Task: estimate the r2SCAN meta-GGA result for Ba2RhCu (space group Amm2).
Answer: bare intraband plasma frequency ħω_p 1.84 eV, minimum unscreened ħω_p over polarizations 1.32 eV, ħω of the lowest plasmon 7.11 eV, solar-weighted absorptance of an optically thick sample 50 %, daylight transmission at 10 nm thickness 31 % and hyperbolic bandwidth 0.00 eV

Q: What does r2SCAN+U give for Co2Ag2F7 (space group I41/amd)?
A: The maximum spin moment within an atomic sphere is 2.80 μ_B, the mean spin-splitting energy over the uppermost 1 eV of the occupied bands is 0.025 eV, the splitting between spin-up and spin-down bands averaged over the bottom 1 eV of empty states is 0.031 eV, the maximal spin polarization P of the charge current is 27 % and the energy difference E_non-AM − E_AM between the most stable non-altermagnetic and altermagnetic orders is 6.4 meV per magnetic atom.